Formula; Symmetry; Theory; Result
RbY5Se8; C2/m; HSE06; calculated band gap Eg 2.5 eV
ordered Sn0.5Ge0.25Si0.25; I-42d; r2SCAN; heat capacity per unit mass at constant volume and 298 K 0.272 J/g·K